Task: estimate the r2SCAN meta-GGA result for monoclinic ordered Zr₀.₂₅Ti₀.₇₅O₂ in Pm (+2.4% strain along [010], no Poisson relaxation).
Answer: mean distance to the nearest neighbour 1.950 Å, shortest distance from Ti to its first shell of neighbours 1.882 Å and longest distance from Ti to its first shell of neighbours 2.065 Å

Q: What does r²SCAN with HSE06 band edges give for the ZrB₂–α-Ga₂O₃ (11-20) interface (remark: this method failed its lab check)?
A: The electron barrier is 0.47 eV and the hole barrier is 4.15 eV.

Task: estimate the r²SCAN+rVV10 with HSE06 band edges result for a matlockite-type NdOCl (001)/trirutile-type MgTa₂O₆ (100) stack (remark: 4f levels left out).
Answer: valence offset (film less substrate) 0.497 eV and conduction offset (film less substrate) 1.99 eV

Task: estimate the r²SCAN+rVV10 result for orthorhombic ordered Hg₀.₂₅Cd₀.₇₅S in Pmn2₁.
Answer: gap slope with pressure 33.4 meV/GPa, calculated gap slope with log volume -2.09 eV, calculated least direct gap slope with log volume -2.09 eV and hydrostatic bulk modulus 62.6 GPa

Task: estimate the r²SCAN with HSE06 band edges result for interstitial F in SrCuSF in P4/nmm (remark: further charges may be stable).
Answer: unpaired electrons (charge 0) 1 and unpaired electrons (charge -1) 0.00

Q: What does r2SCAN meta-GGA give for monoclinic Ca₄Nb₂O₉ in P2₁/c?
A: The hole mass (at 8° from a) is 5.5 m_e, the hole mass (along b) is 11 m_e and the hole mass (at 8° from the normal to the ab plane) is 17 m_e.

Task: estimate the r²SCAN+rVV10 result for 1L-MoSi₂N₄ contacted by NiAl (110).
Answer: unrelaxed work of separation 0.327 J/m², spacing 3.61 Å, work function of the contact 4.90 eV and change of vacuum level on adding the sheet -0.389 eV

Task: estimate the HISS result for tetragonal CHN (at a pressure of 1.5 GPa).
Answer: calculated smallest direct gap 9.094 eV